{"formula": "Be8SeO7", "sg": "P3m1", "xc": "DFT (PBEsol)", "linear birefringence (e-ray index minus o-ray index)": 0.054}
{"formula": "MgCd3S4", "sg": "No. 215", "xc": "DFT (PBEsol)", "atomic volume [Å³ per atom]": 24.2}
{"formula": "Ge2Bi2STe4", "sg": "No. 160", "xc": "r²SCAN+rVV10", "cell length a [Å]": 4.186, "cell length c [Å]": 53.15}
{"formula": "BaSeF", "sg": "No. 12", "xc": "r²SCAN+rVV10", "bulk modulus K [GPa]": 47}
{"formula": "YAgS2", "sg": "I41md", "xc": "r2SCAN meta-GGA", "m*_DOS (electrons) [mₑ]": 0.29, "effective density of states for electrons at T = 300 K [cm⁻³]": 3.9e+18, "splitting between the lowest and second-lowest conduction bands [eV]": 0.23, "m_h [mₑ]": 0.60, "valence-band density-of-states effective mass [mₑ]": 2.0, "effective valence band density of states (300 K) [cm⁻³]": 7.3e+19}
{"formula": "Pb4SnPoS4", "sg": "No. 160", "case": "tin-119 Mössbauer spectra", "xc": "r²SCAN+rVV10", "isomeric shift of Sn referred to CaSnO3 or SnO2 [mm/s]": 3.65, "Mössbauer quadrupole splitting of tin [mm/s]": 0.07, "EFG tensor eigenvalue V_zz for Sn [×10²¹ V/m²]": -0.88, "EFG asymmetry parameter η at the Sn site": 0.00}
{"formula": "Rb2LiRhF6", "sg": "No. 225", "xc": "HSE06 hybrid DFT", "frequency of the lowest Γ-point optical mode (negative values denote imaginary frequencies) [cm⁻¹]": 98.29}
{"formula": "RhGaSb", "sg": "No. 216", "case": "neutral antimony vacancy (V_Sb), 24-atom supercell", "xc": "OFR2", "DOS within ~0.4 eV of E_F [states/eV per atom]": 0.499}
{"formula": "PbSrPBr", "sg": "No. 160", "case": "uniaxial ε_[1-100] = +1.5%, ε_⊥ = 0", "xc": "r2SCAN meta-GGA", "average electron effective mass [mₑ]": 0.28}
{"formula": "V4Cr2Ga", "sg": "No. 166", "xc": "r2SCAN meta-GGA", "net magnetization [μ_B/atom]": 0.00}
{"formula": "C10H8Cl2N2S2Si", "sg": "No. 2", "xc": "r²SCAN + spin-orbit coupling", "valence-band spin-splitting energy [meV]": 0.00, "valence-band spin-splitting constant [eV Å]": 0.00, "conduction-band spin splitting Δ_c [meV]": 0.00, "linear spin-splitting coefficient of the conduction band [eV Å]": 0.00}
{"formula": "BaZn2Sn2O7", "sg": "No. 139", "xc": "r2SCAN meta-GGA", "c_v at 298 K [J/(g K)]": 0.395}
{"formula": "BaNb4O6(100) surface", "sg": "No. 123", "case": "BaNbO3 termination above Nb3O3", "xc": "r2SCAN meta-GGA", "E_vac − E_F [eV]": 2.07}
{"formula": "LaMnOSe2", "sg": "No. 12", "xc": "r2SCAN meta-GGA", "fractional change in magnetic moment per fractional change in volume": 0.48, "bulk modulus −V(∂P/∂V) [GPa]": 86.0}
{"formula": "Ti3CBi", "sg": "No. 63", "xc": "r²SCAN+rVV10", "bulk modulus K [GPa]": 126}
{"formula": "Mg2Pt2Ga3", "sg": "No. 12", "xc": "r2SCAN meta-GGA", "reflectance at 450 nm [%]": 53, "reflectance at 550 nm [%]": 56, "reflectance at 633 nm [%]": 60, "reflectance at 650 nm [%]": 60}